## 3R β-CuSCN [R3m, no. 160]
r²SCAN results
density at 300 K: 2.93 g/cm³
static bulk modulus: 45 GPa
bulk modulus at 0 K: 43 GPa
bulk modulus at 300 K: 42 GPa
heat capacity at constant pressure at 300 K: 78.4 J/(mol K)
specific heat at 300 K: 0.645 J/(g K)
observed: CuSCN (phase not stated): density 2.85 g/cm³ (288 to 298 K)

## Sc6TiSe8 [Fm-3m, no. 225]
r²SCAN results
energy above hull: 31 meV/atom
cohesive energy: 5.09 eV/atom
states at Fermi level: 0.40 per eV per atom
unenhanced Sommerfeld coefficient: 14.2 mJ/(mol K²)
density: 4.95 g/cm³